r²SCAN+rVV10 with HSE06 band edges gives P4/nmm SnO(001) on R-3m KLaO2(10-14) a valence band offset of the film with respect to the substrate of 0.61 eV and a conduction band offset of the film with respect to the substrate of -4.27 eV.